Calculated properties

Calculations on trigonal InGa₃Al₂N₆ (P3m1) with PET-MAD-S 1.6 (machine-learned potential) yield a cell volume V of 140.7 Å³, a number of atoms in the cell of 12 and a volume per atom of 11.73 Å³.
With PBEsol+D4, we obtain for Ca3SeC3 (Cmmm) a cell volume V (Z = 2) of 283.7 Å³.